First-principles data

formula, method, remark, vibrational thermal conductivity at 300 K [W/(m K)]
non-crystalline Co0.64Fe0.26B0.1, r²SCAN, a learned potential made the glass; some cells are partly ordered; this method failed its lab check, 1
non-crystalline Fe0.72Si0.14P0.07Ta0.07, r²SCAN, a learned potential made the glass; some cells are partly ordered; this method failed its lab check, 0.76
non-crystalline Co0.79Ta0.11Fe0.1, r²SCAN, a learned potential made the glass; some cells are partly ordered; this method failed its lab check, 0.81
"non-crystalline Fe-Hf-W (20 at.% Hf and 10 at.% W, balance Fe)", r²SCAN, a learned potential made the glass; some cells are partly ordered; this method failed its lab check, 0.51